DFT results

WTaKO6 in Ima2
functional: r2SCAN+rVV10
conventional cell volume: 558.7 Å³
number of formula units Z: 4

RuCrNbTa in P4mm
functional: MACE-MPA-0 (machine-learned potential)
unit cell volume (4 atoms): 61.63 Å³

Pb4SrTe5 in I4/mmm
functional: r2SCAN+rVV10
cell volume (20 atoms): 696.6 Å³
volume per atom: 34.83 Å³

Sb in C2/m
functional: r2SCAN+rVV10
cell volume V (4 atoms): 123.9 Å³

aluminium niobate in Pm
functional: hybrid DFT (HSE06)
cell volume: 283.4 Å³
number of formula units Z: 4

Y2W2O7 in I41/a
functional: r2SCAN+U
volume of the conventional unit cell: 549.1 Å³
number of atoms in the cell: 44

Al5InPAs5 in P3m1
functional: GFN1-xTB (tight binding)
unit cell volume: 266.7 Å³
number of atoms in the cell: 12

WPb2O5 in C2/m
functional: DFT (r2SCAN)
unit cell volume (32 atoms): 565.5 Å³
volume per atom: 17.67 Å³

LaNi4Si in Cmmm
functional: DFT (PBEsol)
unit-cell volume: 166.2 Å³
number of formula units Z: 2
volume per atom: 13.85 Å³

ZrHfO in P3m1
functional: DFT (r2SCAN)
unit cell volume (3 atoms): 47.05 Å³

Cu4BC3N2 in P3m1
functional: r2SCAN+rVV10
cell volume V (10 atoms): 87.20 Å³
volume per atom: 8.720 Å³

Ru2GeSi in P21/m
functional: PET-OMat-S (machine-learned potential)
conventional cell volume: 114.7 Å³
number of atoms in the cell: 8

Al3CuCo2 in P4/mmm
functional: DFT (r2SCAN)
cell volume: 71.40 Å³
number of atoms in the cell: 6

Nb2WB6 in R-3m
functional: rSCAN
volume of the unit cell (hexagonal axes): 246.2 Å³
number of atoms in the cell: 27
volume per atom: 9.117 Å³

Cu2Te2S in C2/m
functional: DFT (r2SCAN)
unit cell volume (Z = 4): 453.0 Å³

Hg3MgTe4 in P-43m
functional: hybrid DFT (HSE06)
unit cell volume: 279.5 Å³
number of formula units Z: 1

cesium difluorophosphate in Pnma
functional: PBE0
cell volume: 498.2 Å³
number of atoms in the cell: 24

Ag6Zn6Ga in P6/mmm
functional: DFT (r2SCAN)
volume of the unit cell: 211.1 Å³
number of atoms in the cell: 13

ReMg4N4 in P-43m
functional: DFT (PBEsol)
volume of the conventional unit cell (Z = 1): 111.9 Å³

WTaTe8 in P422
functional: DFT-LDA
volume of the unit cell: 279.7 Å³
number of atoms in the cell: 10

Co9NbTaTi in P4mm
functional: MS2
unit cell volume: 137.1 Å³
number of atoms in the cell: 12

CaRuSn in P4/nmm
functional: DFT (PBEsol)
unit cell volume: 138.6 Å³
number of atoms in the cell: 6

NbTa2TiC4 in Cmmm
functional: DFT (PBEsol)
unit cell volume: 171.3 Å³
number of atoms in the cell: 16
volume per atom: 10.71 Å³

PdZrSi in Pnma
functional: PET-OMat-S (machine-learned potential)
unit cell volume (12 atoms): 199.2 Å³